We ran GGA-PBEsol on Y2InThN2 in P63/mmc and found that its density is 7.86 g/cm³, its energy above competing phases is 40 meV/atom and its states at Fermi level is 0.29 per eV per atom. When trigonal MgI2(0001) on top of cubic Mg2Sn(111) is calculated with r2SCAN+rVV10, the work of separation is 0.203 J/m², the shortest distance across is 3.46 Å and the interface dipole is -0.424 eV. We ran GGA-PBEsol on AgCuPS4 in #82 (under biaxial strain of +1.5% in the (001) plane) and found that its energy relative to the unstrained cell is 0.932 meV/atom and its mean in-plane stress, positive in tension is 0.550 GPa. When cubic SrPd2(110) on top of antifluorite Rh2P(110) is calculated with r2SCAN+rVV10, the work of separation is 2.84 J/m², the shortest distance across is 2.16 Å and the contact potential is -1.04 eV. When a Li-on-Zn substitution in B3 zinc oxide is calculated with r2SCAN with HSE06 band edges (remark: further charges may be stable), the transition level above valence band (0/-1) is 0.13 eV and the transition level below conduction band (0/-1) is 2.28 eV. Measurements on ZnO (P63mc) find a defect level above the valence band of 800 meV (for Li, deep acceptor, Zn site) and a defect level above the valence band of 0.65 eV (for Li, acceptor, -/0, Li on Zn site, uncertainty 0.10 eV, photoluminescence thermal quenching). When Al on Ge's site in Ge(SeO3)2 in Pa-3 is calculated with r2SCAN with HSE06 band edges, the unpaired electrons (charge +1) is 0.00, the unpaired electrons (charge 0) is 1 and the unpaired electrons (charge -1) is 0.00. We ran r²SCAN on AgSb5O13 in #63 (for T = 600 K) and found that its lattice thermal conductivity is 1.9 W/(m K), its isotopically pure lattice thermal conductivity is 1.9 W/(m K), its lattice thermal conductivity in 100 nm grains is 1.8 W/(m K), its lattice thermal diffusivity is 0.64 mm²/s, its isochoric heat capacity is 2.94 MJ/(m³ K) and its heat capacity weighted anharmonic linewidth percent of frequency is 4.0. We ran r²SCAN on Li3P7 in P212121 (remark: signs depend on the cell's orientation) and found that its piezoelectric strain coefficient (d14) is 8.2 pC/N, its piezoelectric strain coefficient (d25) is 10.2 pC/N and its piezoelectric strain coefficient (d36) is 7.4 pC/N.